Simulation summary

| crystal | symmetry | theory | net magnetic moment [μB per formula unit] |
|---|---|---|---|
| Rb$_3$CuHg$_2$F$_9$ | C2/m | DFT (r2SCAN) | 0.00 |
| Mo$_2$Ge$_3$Te | Cm | hybrid DFT (HSE06) | 0.00 |